Computed values

HSE06 run on Mg3Se2Te (Cc), Te self-interstitial finished: transition level (0/+2) above E_v = 1.02 eV, transition level (0/+2) below E_c = 2.23 eV, transition level (-2/0) above E_v = 2.90 eV, transition level (-2/0) below E_c = 0.34 eV
r2SCAN run on CdSe2TeZn2 (P3m1) finished: average lattice thermal conductivity at 300 K = 4.342 W m-1 K-1, lattice thermal conductivity perpendicular to the c axis at 300 K = 4.633 W m-1 K-1, c-axis lattice thermal conductivity at 300 K = 3.759 W m-1 K-1, κ_l,avg (300 K, no isotope scattering) = 4.449 W m-1 K-1
r²SCAN+rVV10 run on GdIS (Pmmn), absolute temperature 300 K finished: phonon thermal conductivity in the a direction inside one 100 nm grain = 2.2 W m-1 K-1, lattice thermal conductivity along the b axis within a single 100 nm grain = 2.3 W m-1 K-1, lattice contribution to the thermal conductivity along c within one grain of size 100 nm = 0.32 W m-1 K-1
r2SCAN run on AuNi7 (Fm-3m) finished: volume = 11.5 Å³ per atom
r²SCAN+rVV10 run on Ra(OH)Cl·2H2O (P4/nmm) finished: calculated E_g^dir (with SOC) = 5.28 eV
r2SCAN run on Ba6PtRh2 (P-31m) finished: density of states at the Fermi energy = 0.51 per eV per atom
HSE06 run on AgAu3Sr2 (Cm), (010) surface plane, slab thickness = 7.1 Å finished: near-Fermi-level density of states (DOS, window half-width ≈ 0.2 eV) = 0.339 states/eV per atom
r²SCAN shifted to the HSE06 gap run on BiMnS2Br (C2/m) finished: calculated optical absorption onset relative to E_g = 0.33 eV, energy at which direct absorption first reaches 10 per micrometre = 3.12 eV, optical absorption coefficient for vertical transitions at a wavelength of 589 nm = 0.00 per μm, theoretical maximum power conversion efficiency of a 0.5 μm thick solar cell from direct absorption = 6.4 %